First-principles data

1. Y5Pd4Ge6 (#71): r²SCAN EFG tensor eigenvalue Vzz for Pd 6.28 ×10²¹ V/m², EFG asymmetry parameter η at the Pd site 0.28, Pd quadrupolar coupling magnitude 100 MHz, highest ν_NQR(Pd) 29.6 MHz